DFT results

BaBr2·2H2O [C2/c]; r²SCAN; volume of the unit cell (Z = 4): 577.4 Å³
Pd2C [No. 140]; HSE (remark: doubtful); unit cell volume (12 atoms): 146.4 Å³; volume per atom: 12.20 Å³
Mg5BeNiO8 [Immm]; GGA-PBEsol; cell volume V: 275.7 Å³; number of atoms in the cell: 30; volume per atom: 9.190 Å³
Bi2Sb2STe5 [No. 160]; PET-OMat-S+D3(BJ) (machine-learned potential); volume of the conventional unit cell (hexagonal axes): 942.7 Å³; number of formula units Z: 3
L12 PbPt3; HSE; unit cell volume: 67.84 Å³; number of atoms in the cell: 4
TaNb2TiC4 [No. 25]; r²SCAN; conventional cell volume (Z = 1): 87.62 Å³
AlCuIrZr [No. 216]; r²SCAN; unit cell volume (16 atoms): 248.7 Å³
fluorite CdF2; optB88-vdW; unit cell volume (12 atoms): 162.7 Å³; volume per atom: 13.56 Å³
Pt3SnSe8 [No. 164]; GFN1-xTB (tight binding) (remark: doubtful: it relaxed to a cell whose proportions differ from the given one's by over 8%); unit cell volume: 228.4 Å³; number of atoms in the cell: 12
Nb5Bi2Na7O21 [No. 146]; r²SCAN; unit cell volume (hexagonal axes, Z = 6): 2564 Å³
Zn4MgSeTe4 [No. 160]; r2SCANh; unit cell volume (hexagonal axes, 30 atoms): 848.3 Å³
Ga2InLaS6 [No. 123]; SevenNet-l3i5 (machine-learned potential) (remark: doubtful: it relaxed to a cell whose proportions differ from the given one's by over 8%); conventional cell volume (Z = 1): 216.4 Å³
ZnHgS2 [No. 33]; DFT-LDA; unit-cell volume: 343.4 Å³; number of atoms in the cell: 16
Zr6CrCl12 [No. 148]; r2SCAN+rVV10; cell volume V (hexagonal axes, 57 atoms): 1391 Å³
Al2Th3 [No. 127]; GGA-PBEsol; unit cell volume (10 atoms): 263.8 Å³
Bi3Ni [No. 62]; r²SCAN; cell volume: 440.6 Å³; number of formula units Z: 4